Calculated properties

With DFT-HSE06, we obtain for a F dopant on an O site next to a F dopant on an O site in theta-aluminium oxide a transition level above valence band (+2/0) of 5.30 eV, a transition level below conduction band (+2/0) of 1.27 eV, a transition level above valence band (0/-1) of 6.16 eV, a transition level below conduction band (0/-1) of 0.41 eV, a transition level above valence band (-1/-2) of 6.46 eV and a transition level below conduction band (-1/-2) of 0.11 eV.